Calculations on Zr<sub>3</sub>Se<sub>2</sub>S<sub>4</sub> [P-1] with r2SCAN+D3(BJ) yield a cell volume V of 213.9 Å³ and a number of formula units Z of 1. With r2SCAN meta-GGA, we obtain for Tl2PbCu(NO2)6 [Fmmm] a cell volume V of 1225 Å³, a number of formula units Z of 4 and a volume per atom of 13.92 Å³. With r2SCAN meta-GGA, we obtain for HfTi<sub>2</sub>Al<sub>4</sub> [I4/mmm] a cell volume V of 237.1 Å³ and a number of formula units Z of 2. With r2SCAN meta-GGA, we obtain for La<sub>4</sub>AgCu<sub>6</sub>S<sub>10</sub> [P-1] a cell volume V (21 atoms) of 412.2 Å³.